Simulation summary

SnCo2La2 in R-3m, rhombohedral by PBEsol => unit-cell volume (hexagonal axes) 414.1 Å³, number of formula units Z 3, volume per atom 27.61 Å³
La2TeI2 in R-3m, rhombohedral by r2SCAN+D4 => unit cell volume (hexagonal axes, 15 atoms) 589.1 Å³
Zn4Sn2TeSe5 in C2/m by MACE-MPA-0 (machine-learned potential) => cell volume (24 atoms) 549.9 Å³, volume per atom 22.91 Å³
Li5PO in P4/mmm by r2SCAN => volume of the conventional unit cell (Z = 1) 77.40 Å³, volume per atom 11.06 Å³
Ti3LuN4 in Pm-3m, cubic by PET-OMAD-S (machine-learned potential) => volume of the conventional unit cell 81.14 Å³, number of atoms in the cell 8
YMg2Sr in P4/mmm, tetragonal by MACE-MPA-0 (machine-learned potential) => cell volume 125.8 Å³, number of formula units Z 1
Cr3BeSiB4 in Imm2 by r2SCAN => volume of the unit cell 151.2 Å³, number of formula units Z 2
Ni2GeSi in Pmc2_1, orthorhombic by PBEsol => cell volume 99.78 Å³, number of atoms in the cell 8
Cd3MgTe4 in P-43m, cubic by r2SCAN => cell volume 279.0 Å³, number of formula units Z 1
GaCo3Ge2 in P6/mmm, hexagonal by r2SCAN => conventional cell volume (Z = 1) 82.38 Å³
CsN3O6 in P1, triclinic by r2SCAN => unit cell volume 174.2 Å³, number of formula units Z 1, volume per atom 17.42 Å³
ScCu2GaO4 in P-3m1 by MACE-MPA-0 (machine-learned potential) => cell volume 99.35 Å³, number of atoms in the cell 8